{"compound": "BiSrO₂Br", "space_group": "Cmcm", "method": "r²SCAN", "constant-volume heat capacity at 50 K [J/(mol K)]": 41.0, "constant-volume heat capacity at 100 K [J/(mol K)]": 69.0, "constant-volume heat capacity at 200 K [J/(mol K)]": 97.5, "constant-volume heat capacity at 298 K [J/(mol K)]": 109.5, "constant-volume heat capacity at 600 K [J/(mol K)]": 120.5, "constant-volume heat capacity at 1000 K [J/(mol K)]": 123.0}
{"compound": "ilmenite-type MgSnO3", "space_group": "R-3", "method": "r²SCAN", "constant-volume heat capacity at 50 K [J/(mol K)]": 8.0, "constant-volume heat capacity at 100 K [J/(mol K)]": 29.5, "constant-volume heat capacity at 200 K [J/(mol K)]": 70.5, "constant-volume heat capacity at 298 K [J/(mol K)]": 93.0, "constant-volume heat capacity at 600 K [J/(mol K)]": 115.0, "constant-volume heat capacity at 1000 K [J/(mol K)]": 121.0}
{"compound": "NiRhTaO6", "space_group": "P42nm", "method": "r2SCAN+U", "constant-volume heat capacity at 50 K [J/(mol K)]": 21.6, "constant-volume heat capacity at 100 K [J/(mol K)]": 62.1, "constant-volume heat capacity at 200 K [J/(mol K)]": 130.5, "constant-volume heat capacity at 298 K [J/(mol K)]": 168.3, "constant-volume heat capacity at 600 K [J/(mol K)]": 207.0, "constant-volume heat capacity at 1000 K [J/(mol K)]": 217.8}
{"compound": "BaMg2(PO4)2", "space_group": "R-3", "method": "r²SCAN", "constant-volume heat capacity at 50 K [J/(mol K)]": 30, "constant-volume heat capacity at 100 K [J/(mol K)]": 81, "constant-volume heat capacity at 200 K [J/(mol K)]": 164, "constant-volume heat capacity at 298 K [J/(mol K)]": 214, "constant-volume heat capacity at 600 K [J/(mol K)]": 282, "constant-volume heat capacity at 1000 K [J/(mol K)]": 307}
{"compound": "ZnCdMg₃₀O₃₂", "space_group": "P4/mmm", "method": "r²SCAN", "constant-volume heat capacity at 50 K [J/(mol K)]": 38, "constant-volume heat capacity at 100 K [J/(mol K)]": 288, "constant-volume heat capacity at 200 K [J/(mol K)]": 877, "constant-volume heat capacity at 298 K [J/(mol K)]": 1190, "constant-volume heat capacity at 600 K [J/(mol K)]": 1478, "constant-volume heat capacity at 1000 K [J/(mol K)]": 1549}
{"compound": "A15 BiNb₃", "method": "r²SCAN", "constant-volume heat capacity at 50 K [J/(mol K)]": 27.6, "constant-volume heat capacity at 100 K [J/(mol K)]": 66.0, "constant-volume heat capacity at 200 K [J/(mol K)]": 89.2, "constant-volume heat capacity at 298 K [J/(mol K)]": 94.8, "constant-volume heat capacity at 600 K [J/(mol K)]": 98.4, "constant-volume heat capacity at 1000 K [J/(mol K)]": 99.2}
{"compound": "Bi₄Pt₃La₃", "space_group": "I4̄3d", "method": "r2SCAN+rVV10", "constant-volume heat capacity at 50 K [J/(mol K)]": 157, "constant-volume heat capacity at 100 K [J/(mol K)]": 219, "constant-volume heat capacity at 200 K [J/(mol K)]": 241, "constant-volume heat capacity at 298 K [J/(mol K)]": 246, "constant-volume heat capacity at 600 K [J/(mol K)]": 248, "constant-volume heat capacity at 1000 K [J/(mol K)]": 249}
{"compound": "copper molybdate (CuMoO4)", "space_group": "P1̄", "method": "r²SCAN", "constant-volume heat capacity at 50 K [J/(mol K)]": 18.0, "constant-volume heat capacity at 100 K [J/(mol K)]": 47.4, "constant-volume heat capacity at 200 K [J/(mol K)]": 88.2, "constant-volume heat capacity at 298 K [J/(mol K)]": 111.0, "constant-volume heat capacity at 600 K [J/(mol K)]": 136.8, "constant-volume heat capacity at 1000 K [J/(mol K)]": 144.6}
{"compound": "elpasolite cesium sodium yttrium fluoride (Cs2NaYF6)", "method": "r²SCAN", "constant-volume heat capacity at 50 K [J/(mol K)]": 82, "constant-volume heat capacity at 100 K [J/(mol K)]": 152, "constant-volume heat capacity at 200 K [J/(mol K)]": 209, "constant-volume heat capacity at 298 K [J/(mol K)]": 229, "constant-volume heat capacity at 600 K [J/(mol K)]": 244, "constant-volume heat capacity at 1000 K [J/(mol K)]": 247}
{"compound": "Sr3AlAs3", "space_group": "Cmce", "method": "r2SCAN+rVV10", "constant-volume heat capacity at 50 K [J/(mol K)]": 67.2, "constant-volume heat capacity at 100 K [J/(mol K)]": 122.5, "constant-volume heat capacity at 200 K [J/(mol K)]": 156.1, "constant-volume heat capacity at 298 K [J/(mol K)]": 165.9, "constant-volume heat capacity at 600 K [J/(mol K)]": 172.2, "constant-volume heat capacity at 1000 K [J/(mol K)]": 173.6}
{"compound": "ordered Ba₀.₅Sr₀.₅Si₂", "space_group": "Pnma", "method": "r²SCAN", "constant-volume heat capacity at 50 K [J/(mol K)]": 26.4, "constant-volume heat capacity at 100 K [J/(mol K)]": 45.3, "constant-volume heat capacity at 200 K [J/(mol K)]": 61.5, "constant-volume heat capacity at 298 K [J/(mol K)]": 67.8, "constant-volume heat capacity at 600 K [J/(mol K)]": 72.9, "constant-volume heat capacity at 1000 K [J/(mol K)]": 74.1}
{"compound": "Pd₅MgP", "space_group": "P4/mmm", "method": "r²SCAN", "constant-volume heat capacity at 50 K [J/(mol K)]": 46.9, "constant-volume heat capacity at 100 K [J/(mol K)]": 107.1, "constant-volume heat capacity at 200 K [J/(mol K)]": 151.2, "constant-volume heat capacity at 298 K [J/(mol K)]": 163.1, "constant-volume heat capacity at 600 K [J/(mol K)]": 171.5, "constant-volume heat capacity at 1000 K [J/(mol K)]": 173.6}
{"compound": "BiNbO4", "space_group": "Pnna", "lab value": "BiNbO4 (phase not stated): heat capacity 121.3 J/(mol K) (298.15 K)", "method": "r²SCAN", "constant-volume heat capacity at 50 K [J/(mol K)]": 24.6, "constant-volume heat capacity at 100 K [J/(mol K)]": 55.8, "constant-volume heat capacity at 200 K [J/(mol K)]": 96.6, "constant-volume heat capacity at 298 K [J/(mol K)]": 117.6, "constant-volume heat capacity at 600 K [J/(mol K)]": 139.8, "constant-volume heat capacity at 1000 K [J/(mol K)]": 145.8}
{"compound": "Co₇O₁₂As₂", "space_group": "Imma", "method": "r2SCAN+U", "constant-volume heat capacity at 50 K [J/(mol K)]": 46, "constant-volume heat capacity at 100 K [J/(mol K)]": 155, "constant-volume heat capacity at 200 K [J/(mol K)]": 315, "constant-volume heat capacity at 298 K [J/(mol K)]": 399, "constant-volume heat capacity at 600 K [J/(mol K)]": 485, "constant-volume heat capacity at 1000 K [J/(mol K)]": 508}
{"compound": "VAuS₂", "space_group": "P6₃/mmc", "method": "r²SCAN", "constant-volume heat capacity at 50 K [J/(mol K)]": 22.4, "constant-volume heat capacity at 100 K [J/(mol K)]": 43.6, "constant-volume heat capacity at 200 K [J/(mol K)]": 73.6, "constant-volume heat capacity at 298 K [J/(mol K)]": 85.6, "constant-volume heat capacity at 600 K [J/(mol K)]": 96.0, "constant-volume heat capacity at 1000 K [J/(mol K)]": 98.4}
{"compound": "CuRb₄Si₂O₇", "space_group": "P1̄", "method": "r²SCAN", "constant-volume heat capacity at 50 K [J/(mol K)]": 94, "constant-volume heat capacity at 100 K [J/(mol K)]": 160, "constant-volume heat capacity at 200 K [J/(mol K)]": 230, "constant-volume heat capacity at 298 K [J/(mol K)]": 269, "constant-volume heat capacity at 600 K [J/(mol K)]": 319, "constant-volume heat capacity at 1000 K [J/(mol K)]": 337}